Computed values

Mn(IV) impurity center in a Rb2SnF6 host under 8 GPa of applied pressure; embedded-cluster CASCI(3,5) on r²SCAN orbitals; ²E level 1.825 eV; Stokes shift of ⁴T2 0.387 eV; emission energy 1.825 eV
Cr3+-activated Rb2KGaCl6; VASP and PySCF (embedded CASSCF); ²E level 2.373 eV; ⁴T2 absorption 1.549 eV; emission energy 1.268 eV